Simulation summary

compound & symmetry & method & magnetization M [μB per atom] \\
\hline
zeta phase FeZn$_{13}$ & - & r²SCAN & 0.11 \\
ScHfRh & P4/nmm & r²SCAN & 0.23 \\